r2SCAN predicts that V12ZnGe3 (No. 47) has a V/N of 13.5 Å³/atom.
r²SCAN+U gives BaAcCrO4 (I4mm) a spacing between the uppermost valence band and the next one of like spin of 0.00 eV.